intermetallic TbMgNi (Cmcm) / r2SCAN / G-modulus: 28 GPa / elastic modulus: 73 GPa